Within DFT-r2SCAN, ZnAlON in Pca21 is found to have a refractive index for light polarized along the a axis of 2.020, an index of refraction for b-polarized light of 2.020 and a refractive index nc (E ∥ c) of 2.039.

Ca2Ag2Au3 in C2/m was studied in DFT-r2SCAN, where its volume-normalized absorption cross section of a small nanosphere in water (400–700 nm) equals 34 μm²/μm³ and its volume-normalized absorption cross section of a small nanosphere in water (700–1350 nm) equals 4.6 μm²/μm³.

Within DFT-r2SCAN, ZrNbBi in I4/mmm is found to have an unscreened free-electron (Drude) plasma energy of 3.08 eV, a lowest unscreened intraband plasma energy over electric-field directions of 2.42 eV, a ħω of the lowest plasmon of 17.92 eV, a solar absorptance of an opaque sample of 47 %, a visible transmittance T_vis at a film thickness of 10 nm of 24 % and a hyperbolic bandwidth of 0.00 eV.

Within r²SCAN+rVV10, Mg3ZnPo4 in P-43m (temperature: 300) is found to have a lattice thermal conductivity along the c axis at 300 K (BTE, r2SCAN) of 5.14 W/mK.